DFT results

With r2SCAN meta-GGA, we obtain for lead zinc tungstate (Pb<sub>2</sub>ZnWO<sub>6</sub>) (R-3, No. 148) a conventional cell volume (hexagonal axes, Z = 3) of 383.1 Å³.
With optB88-vdW, we obtain for galaxite (manganese(II) aluminate) a conventional cell volume (Z = 8) of 559.4 Å³.
Calculations on Ag3NbTe3S (R3m) with DFT (PBEsol) yield a conventional cell volume (hexagonal axes, 24 atoms) of 708.9 Å³ and a volume per atom of 29.54 Å³.
With MACE-MPA-0 (machine-learned potential), we obtain for Y2Al3BN6 (P3m1) a conventional cell volume of 149.2 Å³ and a number of atoms in the cell of 12.